First-principles data

formula	symmetry	system	method	remark	result	experiment
BiSnNiSb	Pm	SL with (m, n) = (1, 1)	MACE-MPA-0 (machine-learned potential)	-	bulk modulus K 46 GPa	-
AgYSi₂	Cmcm	-	r2SCAN meta-GGA	-	Y 4d contribution to N(E_F) in states per eV per Y atom 0.34; Ag 4d contribution to N(E_F) in states per eV per Ag atom 0.046; Si 3p contribution to N(E_F) in states per eV per Si atom 0.19	-
cubic LaPb₃(110)/half-Heusler YNiSb(110) interface	-	-	r2SCAN+rVV10	this method failed a lab check: work of separation	W_sep 1.42 J m⁻²	-
Te₂Se	R3m	(0001) in-plane biaxial strain of +1.2%	PBEsol+D3(BJ)	-	theoretical E_gap 0.33 eV	-
β-boron trioxide	-	substitutional S on the O site, 4a (0, 0.25, 0.93), allowed μ_i giving the lowest defect ΔH_f	r2SCAN with HSE06 band edges	-	defect formation energy ΔH_D,q (q = +1, E_F = E_V) -0.28 eV; defect formation energy ΔH_D,q (q = 0, E_F = E_V) 2.10 eV; defect formation energy ΔH_D,q (q = -1, E_F = E_V) 10.44 eV; defect formation energy ΔH_D,q (q = -2, E_F = E_V) 17.03 eV; defect formation energy ΔH_D,q (q = -3, E_F = E_V) 25.39 eV	-
BaMgZn2Ga2	P-3m1	-	r2SCAN meta-GGA	-	barium electric field gradient (V_zz) -4.38 ×10²¹ V/m²; EFG asymmetry parameter η at the Ba site 0.00; unsigned quadrupole coupling constant (QCC) of Ba 25.0 MHz; frequency of the uppermost Ba NQR line 12.5 MHz; magnesium electric field gradient (V_zz) 0.10 ×10²¹ V/m²; EFG asymmetry parameter η at the Mg site 0.00	-
W₂BaO₆	C2/m	-	G₀W₀@r2SCAN	-	smallest direct quasiparticle gap from G0W0 on top of r2SCAN 3.06 eV; offset of the smallest direct gap above the band gap in G0W0 starting from r2SCAN 0.14 eV	-
Co₄Y₃B₄C₃	I4/mmm	-	r2SCAN meta-GGA	-	Drude plasma energy ħΩ_p 3.25 eV; rms band velocity at the Fermi level 3.31 ×10⁵ m/s; figure of merit ρ_0λ 16.9 ×10⁻¹⁶ Ω m²; minimum unscreened plasma frequency 1.50 eV; maximum plasma energy ħω_p 3.84 eV; resistivity scaling figure of merit ρλ for the best axis 12.2 ×10⁻¹⁶ Ω m²	-
La(SH)S	P21/m	-	r2SCAN shifted to the HSE06 gap	-	static refractive index n(0) 2.23; ε_∞ 4.99; refractive index at a wavelength of 589 nm 2.34; long-wavelength refractive-index anisotropy 0.099; birefringence at 589 nm 0.122; Abbe number 16	-
Y5Pt2In4	Pbam	-	r2SCAN meta-GGA	metallic, and in good metals electrons carry most of the heat	bulk/shear modulus ratio 1.89; speed of longitudinal sound waves 4.03 km/s; S-wave velocity V_S 2.24 km/s; average sound velocity 2.50 km/s; T_D 256 K; lower limit of lattice thermal conductivity 0.56 W/mK	-
HgTlBrF₂	P2₁/m	-	r2SCAN+rVV10	-	distance between the nearest mercury and fluorine atoms 2.31 Å; distance between the nearest thallium and fluorine atoms 2.53 Å; distance between the nearest mercury and bromine atoms 2.61 Å	-
ordered Hf₀.₇₅Zr₀.₂₅Se₂	P3̄m1	-	SevenNet-l3i5 (machine-learned potential)	doubtful: it includes the strain energy of another functional's geometry	formation energy from the elements -1.33 eV/atom	-
UPdBa₂O₆	C2/m	-	r2SCAN meta-GGA	-	energy above the convex hull 34 meV atom⁻¹; cohesive energy E_c 5.85 eV/atom; mass per unit volume 7.33 g/cm3; DFT+SOC formation energy -2.809 eV/atom	-
NH₄FePO₄·H₂O	Pc	-	r2SCAN+U+rVV10 and HSE06	-	highest polar LO phonon frequency 3568 1/cm	-
wolframite-type ZnWO₄(010)/orthorhombic BeSiN₂(010) interface	-	-	r2SCAN+rVV10	-	W_sep 2.18 J m⁻²; shortest film–substrate distance 1.67 Å; interfacial dipole shift -0.17 eV	-
HgCuAg₂Cl₆	P1	-	r2SCAN+rVV10	-	magnetic moment 0.00 Bohr magnetons per atom	-
HgMg₂Se₃	Cc	-	r2SCAN meta-GGA	-	formation energy from the elements -1.05 eV/atom	-
C₅₀H₄₈N₆S₂	P1̄	-	SCC-DFTB+LJ (tight binding)	doubtful	m_h* (harmonic average over directions) 5.312 m0	-
ordered HgTe₀.₂S₀.₈	P3m1	neutral Te vacancy defect, under Te-rich growth conditions, 1a site at x = 0, y = 0, z = 0.66	r2SCAN+rVV10	-	energy of formation 0.63 eV	-
In₂Ba₃O₆	I4/mmm	In vacancy defect	r2SCAN with HSE06 band edges	-	unpaired electron number in the q = +1 state 0.00; unpaired electron number in the q = 0 state 1; unpaired electron number in the q = -1 state 0.00; unpaired electron number in the q = -2 state 1; unpaired electron number in the q = -3 state 0.00	-
cubic hafnium(IV) nitride	-	Hf vacancy defect, in equilibrium with the competing phases the host would decompose into	r2SCAN with HSE06 band edges	-	defect formation energy ΔH_D,q (q = +2, E_F = E_V) 4.53 eV; defect formation energy ΔH_D,q (q = +1, E_F = E_V) 5.18 eV; defect formation energy ΔH_D,q (q = 0, E_F = E_V) 6.04 eV; defect formation energy ΔH_D,q (q = -4, E_F = E_V) 6.45 eV	-
ZrSi₂O₆	C2/c	substitutional Al on the Si site	r2SCAN with HSE06 band edges	further charges may be stable	zero-phonon transition energy for electron capture by the q = 0 defect 4.89 eV; Franck–Condon relaxation energy on electron trapping by the 0 charge state 1.34 eV; mean phonon energy E_ph for capture of an electron by the 0 charge state 87 meV; HR factor S, lower limit (e⁻ capture, charge state 0) 15.5; classical NMP barrier (e⁻ capture, initial charge state 0) 2.34 eV; PL peak position for radiative electron capture by the 0 charge state 3.54 eV	-
Pt₃Co	Pm3̄m	-	r2SCAN meta-GGA	-	electronic DOS in a window of about ±0.4 eV centered on the Fermi energy 0.782 states/eV per atom; spin polarisation near the Fermi level -18.83 %; maximum local spin moment 2.268 Bohr magnetons	ordered moment = 1.64 μB (L1_2 ordered, for Co, bulk, chemically ordered, polarized neutron scattering)
AlCoRuMn	F4̄3m	-	DFT (PBEsol)	-	bulk modulus K 225 GPa	-